r2SCAN+rVV10 run on Ruddlesden-Popper Ba₃Zr₂S₇ (P4₂/mnm) finished: CV at 50 K = 107 J/(mol K), CV at 100 K = 194 J/(mol K), CV at 200 K = 259 J/(mol K), CV at 298 K = 280 J/(mol K), CV at 600 K = 294 J/(mol K), CV at 1000 K = 298 J/(mol K)